Simulation summary

Al₂GaP₃ in P3m1, -1.6% strain applied along the [0001] axis / r²SCAN / energy relative to the unstrained cell 2.863 meV/atom / uniaxial stress, positive in tension -2.700 GPa
(211)-oriented zinc-blende ZnPo surface / r²SCAN+rVV10 / surface energy 0.49 J/m²
Ni₃PdRu₂GeSi₂ in Amm2, Amm2 chemical order, 33% hetero-pairs / r²SCAN / density 9.163 g/cm³ / mean distance to the nearest neighbour 2.333 Å / lattice constant a 7.458 Å / lattice constant b 10.09 Å / lattice constant c 5.911 Å
TaCrPd6 in P4/mmm / r²SCAN / computed band gap with spin-orbit coupling 0.00 eV
rutile tin(IV) oxide, nitrogen-aluminum pair (NO–AlSn) / HSE06 / net spin moment (charge +4) 0 μB / net spin moment (charge -1) 1 μB
Sn₂Mo₃Ti in P3m1 / r²SCAN (remark: the magnetic order is undecided) / net magnetic moment 0.03 μB per atom
CsKPtBi2 in Pmma / r²SCAN+rVV10 / formation energy -0.45 eV per atom
Pd₂SiSe₄ in I4₁/amd / r²SCAN+rVV10 / shear modulus 20 GPa / Young's modulus 54 GPa
Ba₂ZnO₃(001) grown on MgO(100) / r²SCAN+rVV10 / work of separation 0.77 J/m² / shortest distance across 2.01 Å / interface dipole -0.74 eV
SnIn₂AgAu₂ in P4̄m2, (001) in-plane biaxial strain of -2.25%, no out-of-plane cell relaxation / rMS-RPBEl / density of states within about 0.2 eV of the Fermi level 0.344 states/eV per atom / mean in-plane stress, positive in tension -3.845 GPa
BaFe₂P₂O₈ in P1, calculated at 300 K / r²SCAN+U / frequency below which heat is carried (50%) 62 cm-1 / frequency below which heat is carried (90%) 253 cm-1
MoYN₃ in C2/c / r²SCAN / strongest infrared line 709 cm-1 / strongest infrared line's intensity 3082 km/mol / total infrared intensity 9556 km/mol / highest polar longitudinal frequency 1012 cm-1